First-principles data

crystal & space group & functional & separation of the two highest valence bands in the VBM spin channel [eV] \\
\hline
MgFeTeO6 & P312 & r²SCAN+U & 0.35 \\
Ag$_3$Cr(PO$_4$)$_2$ & C2/m & r²SCAN+U & 0.01 \\
Li$_2$NpS$_3$ & C2/m & r2SCAN & 0.02 \\
Cs$_3$Ba$_2$PuO$_6$ & C2/m & r2SCAN & 0.01 \\